According to r2SCAN, Ti$_{3}$MnN (Pm$\bar{3}$m, no. 221) has a unit cell volume (Z = 1) of 69.65 Å³ and a volume per atom of 13.93 Å³.
According to HSEsol, La$_{11}$Au$_{12}$SiBi$_{16}$ (P1, no. 1) has a unit cell volume (40 atoms) of 1072 Å³ and a volume per atom of 26.80 Å³.
At the r2SCAN+rVV10 level, Ag2CdGeSe4 (Pc) shows a unit cell volume (16 atoms) of 415.4 Å³ and a volume per atom of 25.96 Å³.
At the r2SCAN level, Ge2 Sb2 Ta1 Zr1 (P4mm) shows a unit cell volume of 120.4 Å³, a number of atoms in the cell of 6 and a volume per atom of 20.06 Å³.
At the LDA level, ottemannite Sn2S3 (Pnma) shows a unit cell volume (20 atoms) of 439.8 Å³.
At the BEEF-vdW level, TaRh$_{2}$Al (Fm$\bar{3}$m, no. 225) shows a unit cell volume (16 atoms) of 244.4 Å³.
According to LC-ωPBE, Ga$_{3}$Al$_{2}$P$_{4}$N (R3m, no. 160) has a unit cell volume (hexagonal axes) of 537.3 Å³ and a number of formula units Z of 3.
According to r2SCAN, Sc2Rh5Sb (Pbam) has a unit cell volume (Z = 2) of 248.8 Å³.
At the PBEsol level, BaSn$_{5}$ (P6/mmm, no. 191) shows a unit cell volume of 173.7 Å³ and a number of formula units Z of 1.
According to PBEsol, LiMoPO (Pmma, no. 51) has a unit cell volume (Z = 2) of 112.4 Å³.
At the r2SCAN level, MgP2 (P21/c) shows a unit cell volume of 555.4 Å³ and a number of atoms in the cell of 24.
At the r2SCAN+rVV10 level, YCrB$_{4}$ (Pbam, no. 55) shows a unit cell volume of 235.0 Å³ and a number of formula units Z of 4.
According to PET-OMat-S (machine-learned potential), bromellite (BeO) has a unit cell volume of 28.25 Å³, a number of formula units Z of 2 and a volume per atom of 7.063 Å³.
According to r2SCAN+U+rVV10, Pb2TiO3 (Cmcm) has a unit cell volume of 392.9 Å³ and a number of atoms in the cell of 24.
At the vdW-DF-cx level, Ta3NbTe8 (R-3m) shows a unit cell volume (hexagonal axes, 36 atoms) of 957.7 Å³ and a volume per atom of 26.60 Å³.
According to vdW-DF3-opt1, rocksalt HfN has a unit cell volume of 91.37 Å³ and a number of atoms in the cell of 8.